First-principles data

r2SCAN predicts that orthorhombic zirconium titanate [P2$_{1}$2$_{1}$2, no. 18] has a refractive index n$_{a}$ (E ∥ a) of 2.429, a refractive index for polarisation parallel to the b-axis of 2.414 and a n$_{c}$ of 2.288. Measurements on ZrTiO4 (Pbcn) find a refractive index of 2.2 (film, at 500 nm).
Eliashberg theory (on r2SCAN's linear response, with PBEsol's spin-orbit correction) gives orthorhombic Sc$_{2}$HfN$_{3}$ (scandium hafnium nitride) [Immm, no. 71] a γ (r2SCAN, with SOC correction if any) of 3.30 mJ/(mol K²), an anisotropic Migdal–Eliashberg critical temperature T$_{c}$ (r²SCAN, SOC-corrected where applicable) of 0.1 K, an electron-phonon interaction constant λ of 0.32, a superconducting critical temperature T$_{c}$ from the isotropic Eliashberg equations of 0.0 K, a r2SCAN λ⟨ω²⟩ with spin-orbit correction where applied of 842 meV² and a r2SCAN logarithmically averaged phonon energy ħω_log, with the spin-orbit coupling correction if any of 43.5 meV.
PBEsol+D3(BJ)+SOC gives hexagonal BaMgPH [P6$_{3}$mc, no. 186] a lowest ω$_{opt}$(Γ) (< 0 if imaginary) of 70.33 cm-1.
r2SCAN predicts that Fe$_{0.69}$Si$_{0.17}$B$_{0.14}$ glass (remark: a learned potential made the glass) has an isochoric specific heat capacity from harmonic phonons at 500 K of 0.525 J/g·K and an isochoric specific heat capacity from harmonic phonons at 600 K of 0.534 J/g·K.
r2SCAN with HSE06 band edges gives Cl at the O position in orthorhombic NaBaP$_{3}$O$_{9}$ [P2$_{1}$2$_{1}$2$_{1}$, no. 19] (position 4a, x/a = 0.01, y/b = 0.06, z/c = 0.93) a free-to-bound emission linewidth at 300 K (hole capture in charge state -1) of 0.84 eV.
r2SCAN predicts that triclinic barium hexatitanate [P$\bar{1}$, no. 2] has a mass-specific heat capacity at 300 K of 0.599 J/g·K.
r2SCAN predicts that trigonal PbB$_{2}$O$_{3}$F$_{2}$ [P31m, no. 157] has an electron density-of-states effective mass of 2.2 m_e, a CB effective density of states at 300 K of 8.1e+19 cm^-3, a spacing of the two lowest CBs of 1.19 eV, a hole eff. mass of 2.5 m_e, a m*$_{DOS}$,h of 5.6 m_e and a 300 K effective density of valence-band states N$_{V}$ of 3.3e+20 cm^-3.
HSE06 predicts that orthorhombic Y$_{3}$PS$_{2}$ [Immm, no. 71] has a lowest ω$_{opt}$(Γ) (< 0 if imaginary) of 117.5 cm-1.
r2SCAN gives orthorhombic Eu$_{3}$IrO$_{7}$ (europium iridium oxide) [Cmcm, no. 63] a volumetric mass density of 8.61 g/cm3.
r2SCAN with HSE06 band edges predicts that Mg on Bi's site in BiMg2O2(PO4) [Pnma] has an acceptor ionization energy (−/0) of 1.52 eV and a trap depth E$_{c}$ − E$_{t}$ (−/0) of 3.57 eV.
r2SCAN gives Fe2Zn5 [P4/mbm] an iron electric field gradient (V$_{zz}$) of -6.22 ×10²¹ V/m² and a quadrupole asymmetry parameter for iron of 0.18.
r2SCAN gives cubic strontium hexafluorogermanate [Fm$\bar{3}$m, no. 225] ((111) plane strained biaxially by +2.4%, remaining dimensions unchanged) a lowest ω$_{opt}$(Γ) (< 0 if imaginary) of 48.15 cm-1, an orientationally averaged electronic relative permittivity ε$_{r}$,∞ of 1.767, a long-wavelength index of refraction (isotropic average) of 1.329 and a birefringence Δn (n$_{e}$ − n$_{o}$) of -0.003.
HSE06 + SOC gives electrons in La3Ga4Cl [I4/mcm] a largest ratio of power factor to scattering time at 300 K of 0.26 ×10¹⁰ W/(m K² s) and a largest ratio of power factor to scattering time at 600 K of 0.16 ×10¹⁰ W/(m K² s).
r2SCAN+rVV10 gives monoclinic Ag$_{2}$CdSiTe$_{3}$Se [Cm, no. 8] a bulk modulus B$_{0}$ of 47 GPa.
r2SCAN+rVV10 gives monoclinic ZrS$_{2}$Cl$_{2}$ [C2/m, no. 12] a zirconium electric field gradient (V$_{zz}$) of 1.87 ×10²¹ V/m², a quadrupole asymmetry parameter for zirconium of 0.92, a magnitude of the Zr quadrupole coupling constant of 7.96 MHz, a Zr NQR frequency ν$_{NQR}$ (highest line) of 2.13 MHz, a chlorine electric field gradient (V$_{zz}$) of 7.13 ×10²¹ V/m² and a quadrupole asymmetry parameter for chlorine of 0.98.
r2SCAN+rVV10 gives C7H7NO2S [P21/c] an electron effective mass in a direction tilted 12 degrees from the perpendicular to the ab plane of 30 m_e, a conduction-band effective mass at 12° from the a axis of 37 m_e and an electron effective mass along the b axis of 50 m_e.
r2SCAN+rVV10 gives Ge$_{2}$Sb$_{2}$Te$_{5}$(0001) on KCuO$_{2}$(010) a work of interfacial separation of 0.166 J/m², a minimum interfacial distance of 3.54 angstrom and an interface dipole barrier of 1.25 eV.
r2SCAN gives tetragonal EuSb2O4Cl [P4/mmm] an energy above the convex hull of 33 meV atom⁻¹, an E$_{coh}$ per atom of 4.47 eV per atom, a volumetric mass density of 6.43 g/cm3 and a DFT+SOC formation energy of -1.976 eV per atom.
r2SCAN with HSE06 band edges predicts that antisite La on the Li sublattice in tetragonal Li$_{5}$La$_{5}$Si$_{4}$N$_{12}$ [P$\bar{4}$b2, no. 117] (crystallographic site 8i, (x, y, z) = (0.12, 0.29, 0.14)) (remark: further charges may be stable) has an unpaired-spin count for q = +2 of 0.00 and an unpaired-spin count for q = +1 of 1.
r2SCAN+rVV10 predicts that Rb2(SH)I [P21/m] has a V/N of 34.6 Å³ per atom.
r2SCAN gives hexagonal Zr$_{2}$VIr$_{3}$ intermetallic [P6$_{3}$/mmc, no. 194] a Bader partial charge averaged over Zr sites of 1.66 e, a Bader partial charge averaged over V sites of 1.05 e and a Bader partial charge averaged over Ir sites of -1.46 e.
r2SCAN+rVV10 predicts that tetragonal BaScSb (barium scandium antimonide) [I4/mmm, no. 139] has an imaginary part of the interband dielectric function at 3 eV of 8.9 and an imaginary part of the interband dielectric function at 5 eV of 7.0.
HSE06 predicts that tetragonal MgHgSe$_{2}$ (magnesium mercury selenide) [I$\bar{4}$2d, no. 122] (-2% uniaxial deformation along [001]) has a calculated E$_{g}$ (direct) of 1.603 eV, an E$_{strain}$ of 0.947 meV atom⁻¹ and an axial stress under uniaxial loading (tensile positive) of -0.527 GPa.
r2SCAN gives tetragonal Hf$_{2}$FeCoIr$_{2}$Ga$_{2}$ [P$\bar{4}$m2, no. 115] an E$_{f}$ of -0.62 eV per atom.